Within r2SCAN+rVV10, Rb2BeP2 (Cmc21) is found to have a unit cell volume (Z = 4) of 498.4 Å³. Li2AgGa (F-43m) was studied in r2SCAN meta-GGA, where its unit cell volume (Z = 4) equals 243.2 Å³ and its volume per atom equals 15.20 Å³. HfZr2Cu (P4/mmm) was studied in rMS-RPBEl, where its unit cell volume (4 atoms) equals 79.69 Å³. MgOBr (C2/m) was studied in HSE06+D3, where its unit cell volume (12 atoms) equals 211.1 Å³. PoTe (P-3m1) was studied in r2SCAN+rVV10, where its unit cell volume (12 atoms) equals 427.0 Å³. Co2NiGa3 (P21/m) was studied in r2SCAN meta-GGA, where its unit cell volume equals 141.8 Å³ and its number of formula units Z equals 2. RuIr (P-6m2) was studied in DFT (PBEsol), where its unit cell volume equals 27.41 Å³ and its number of atoms in the cell equals 2. pyrochlore Mn2Sb2O7 was studied in r2SCAN+U, where its unit cell volume equals 1050 Å³, its number of formula units Z equals 8 and its volume per atom equals 11.93 Å³. Within DFT-LDA, tetragonal CaC2 is found to have a unit cell volume (Z = 2) of 88.69 Å³. ordered Rb0.4Li0.6I (C2/m) was studied in r2SCAN+rVV10, where its unit cell volume equals 708.2 Å³ and its number of atoms in the cell equals 20. In4TeSe2S (R3m) was studied in PET-OMat-S+D3(BJ) (machine-learned potential), where its unit cell volume (hexagonal axes) equals 715.5 Å³ and its number of formula units Z equals 3. Ti3Co4Ge4 (Immm) was studied in MACE-MPA-0 (machine-learned potential), where its unit cell volume equals 304.3 Å³ and its number of atoms in the cell equals 22. Zr2VIn (P4/mmm) was studied in r2SCAN meta-GGA, where its unit cell volume equals 80.96 Å³ and its number of atoms in the cell equals 4. SrPbRu2O6 (I-42m) was studied in MACE-MPA-0 (machine-learned potential), where its unit cell volume equals 254.1 Å³, its number of formula units Z equals 2 and its volume per atom equals 12.70 Å³. Within r2SCAN meta-GGA, CaNb2O6 (Fm-3m) is found to have a unit cell volume (36 atoms) of 501.2 Å³. Within r2SCAN+D3(BJ), CTe2 (R-3m) is found to have a unit cell volume (hexagonal axes) of 323.6 Å³ and a number of formula units Z of 3. Within r2SCAN meta-GGA, Y2Mo3Si4 (P21/c) is found to have a unit cell volume of 301.9 Å³ and a number of formula units Z of 2. Be3N2 (Ia-3d) was studied in r2SCAN meta-GGA, where its unit cell volume equals 264.4 Å³ and its number of atoms in the cell equals 40. Within DFT (PBE), SnSi5C4Ge2 (Pmm2) is found to have a unit cell volume of 175.2 Å³ and a number of atoms in the cell of 12. Si2H4O(OH)Cl (P1) was studied in r2SCAN+D4, where its unit cell volume equals 138.1 Å³ and its number of atoms in the cell equals 10. Within PBE+D3(BJ), HfSnSe4 (C2/m) is found to have a unit cell volume of 604.6 Å³ and a number of atoms in the cell of 24. CsLi3Ta4O12 (Im-3) was studied in MACE-MPA-0 (machine-learned potential), where its unit cell volume (40 atoms) equals 477.3 Å³ and its volume per atom equals 11.93 Å³. Ca2InGe2 (P4/mbm) was studied in r2SCAN meta-GGA, where its unit cell volume equals 239.6 Å³, its number of atoms in the cell equals 10 and its volume per atom equals 23.96 Å³. Within r2SCAN meta-GGA, V5Mo2Al (I4/mmm) is found to have a unit cell volume of 223.7 Å³ and a number of formula units Z of 2. Within r2SCAN meta-GGA, Mg2Pd3Au (P21/m) is found to have a unit cell volume (12 atoms) of 188.6 Å³. InGe3C3N (Pm) was studied in r2SCAN meta-GGA, where its unit cell volume (Z = 1) equals 101.9 Å³ and its volume per atom equals 12.74 Å³. Ge5S2SeTe2 (I4mm) was studied in DFT-LDA, where its unit cell volume (20 atoms) equals 457.8 Å³. Na4SrCS (P-6m2) was studied in r2SCAN meta-GGA, where its unit cell volume (Z = 1) equals 163.6 Å³ and its volume per atom equals 23.38 Å³. Hf2TiSnS8 (P2/m) was studied in PET-OMAD-S+D3(BJ) (machine-learned potential), where its unit cell volume (12 atoms) equals 236.8 Å³. Within r2SCAN meta-GGA, Mo10B4AsP (I422) is found to have a unit cell volume (Z = 2) of 402.9 Å³ and a volume per atom of 12.59 Å³. Within r2SCAN+SOC, In2GaAlAs4 (R3m) is found to have a unit cell volume (hexagonal axes) of 613.7 Å³ and a number of formula units Z of 3. Within r2SCAN meta-GGA, LiMgScTeO6 (R3) is found to have a unit cell volume (hexagonal axes) of 324.0 Å³ and a number of formula units Z of 3.